{"compound": "monolayer SnS2 on Ti(10-11)", "method": "r2SCAN+rVV10 with HSE06 band edges", "remark": "the sheet didn't stay whole; this method failed a lab check: a barrier's change between two contacts, against spectra", "n-type Schottky barrier height [eV]": 0.516, "p-type Schottky barrier height [eV]": 1.947}
{"compound": "ScP", "space_group": "P-6m2", "system": "-1.5% uniaxial strain along [11-20]", "method": "mTASK", "calculated bandgap [eV]": 0.00, "experiment": "unstrained ScP (Fm-3m): band gap 1.1 eV"}
{"compound": "Rb₂PdF₆", "space_group": "Fm3̄m, cubic", "method": "r²SCAN", "electron density-of-states effective mass [mₑ]": 6.0, "conduction-band effective DOS at 300 K [cm⁻³]": 3.6e+20, "energy of the next conduction band above the lowest one [eV]": 0.19, "hole effective mass [mₑ]": 18, "m_dh* [mₑ]": 36, "valence-band effective DOS at 300 K [cm⁻³]": 5.5e+21}
{"compound": "RbK₂TeF", "space_group": "P4/mmm, tetragonal", "method": "r2SCAN+rVV10", "in-plane electron effective mass m*_ab [mₑ]": 0.37, "electron effective mass along [001] [mₑ]": 0.23}
{"compound": "Sn₂SiGe₂", "space_group": "R3m, rhombohedral", "system": "under 6 GPa", "method": "HSE", "electronic DOS in a window of about ±0.2 eV centered on the Fermi energy [states/eV per atom]": 0.077}
{"compound": "ThOsSi₃", "space_group": "I4mm, tetragonal", "method": "r²SCAN", "E_form [eV/atom]": -0.69}
{"compound": "Sr2Rh4InAs3", "space_group": "P-4m2", "method": "r²SCAN", "nearest-neighbour bond length d(Rh–As) [Å]": 2.42, "nearest-neighbour bond length d(Rh–In) [Å]": 2.62, "nearest-neighbour bond length d(Sr–Rh) [Å]": 3.23}
{"compound": "Na2O", "space_group": "R-3m", "method": "HSE", "calculated bandgap [eV]": 2.24}
{"compound": "Pb₂BiInS₅", "space_group": "Cmc2₁, orthorhombic", "method": "r²SCAN", "volume [Å³/atom]": 25.5}
{"compound": "CaMg5", "space_group": "Cmmm", "method": "r²SCAN", "density of states at the Fermi level [per eV per atom]": 0.54}
{"compound": "MnPS₃ (manganese phosphorus trisulfide)", "space_group": "R3̄, rhombohedral", "method": "r2SCAN+rVV10", "V_zz(S) [×10²¹ V/m²]": 17.6, "EFG asymmetry parameter η at the S site": 0.08, "absolute value of the nuclear quadrupole coupling constant of sulfur [MHz]": 29.5, "highest NQR transition frequency for S [MHz]": 14.8}
{"compound": "NaZnSiO₃(OH)", "space_group": "P2₁2₁2₁, orthorhombic", "method": "r²SCAN", "remark": "signs depend on the cell's orientation", "electronic part of the linear electro-optic coefficient r52 [pm/V]": 0.05, "electronic part of the linear electro-optic coefficient r63 [pm/V]": 0.05, "electronic part of the linear electro-optic coefficient r41 [pm/V]": 0.05}
{"compound": "Cs₂RbNbTe₄", "space_group": "I4̄2m, tetragonal", "method": "r2SCAN+rVV10 shifted to the HSE06 gap", "calculated excess of the optical onset over the energy gap [eV]": 0.02, "direct absorption edge (α = 10 μm⁻¹) [eV]": 2.30, "coefficient of direct absorption for 589 nm light [per μm]": 6.2, "limiting efficiency of a 0.5-micrometre-thick solar cell based on the direct absorption spectrum [%]": 25.0}
{"compound": "C₈H₆N₄", "space_group": "P1̄, triclinic", "method": "r2SCAN+rVV10", "volume [Å³/atom]": 9.9}
{"compound": "CdZnS2", "space_group": "Pmc21", "method": "r²SCAN", "linear thermal expansion coefficient α_a at 300 K [10⁻⁶/K]": 7.4, "linear thermal expansion coefficient α_b at 300 K [10⁻⁶/K]": 6.6, "axial thermal expansivity α_c at 300 K [10⁻⁶/K]": 5.0}
{"compound": "Ti8Ir2Ga", "space_group": "C2/m", "method": "GGA-PBEsol", "bulk modulus B_0 [GPa]": 155}